Simulation summary

crystal	space group	theory	cell volume (2 atoms) [Å³]
α-Ti	#194	PBE	34.85